{"formula": "cubic RbBaYWO₆", "sg": "F4̄3m, No. 216", "case": "temperature: 900, bands: hse06, carriers: electrons, doping: 19", "xc": "strained cells' levels (r2SCAN, without spin-orbit coupling)", "deformation potential constant E1 for electrons [eV]": 0.5}
{"formula": "tetragonal Cu₉ZnGa₂ intermetallic", "sg": "P4/mmm, No. 123", "case": "neutral H in an interstitial position (Hᵢ), 48-atom cell", "xc": "r²SCAN", "greatest distance moved by any host atom [Å]": 0.046}